According to r2SCAN+rVV10, Ag$_2$OsBr$_6$ [R$\bar{3}$] has a magnetic moment of 0.00 μB per formula unit.

At the r2SCAN+U+rVV10 level, C$_4$H$_8$CoO$_7$ [P$\bar{1}$] shows a magnetic moment per formula unit of 3.0 μB.

According to DFT-HSE06, SrPb$_{15}$Zr$_{16}$O$_{48}$ [Imm2] has a net moment per formula unit of 0.00 μB.

At the DFT-r2SCAN level, FrDy2AlO5 [P-6m2] (remark: 4f moments left out) shows a total spin moment per formula unit of 0.00 μB.

According to vdW-DF3-opt2, CsSrInS$_3$ [Cmcm] has a total spin moment per formula unit of 0.00 μB.

According to DFT-PBE, LiPdAl2 [Fm-3m] has a total magnetic moment of 0.00 μB per formula unit.

At the DFT-r2SCAN level, VFe6Ge [P4/mmm] shows a net magnetic moment per formula unit of 12.67 μB.

According to DFT-r2SCAN, LaRh$_2$Ga$_3$ [P6/mmm] has a magnetic moment of 0.00 μB per formula unit.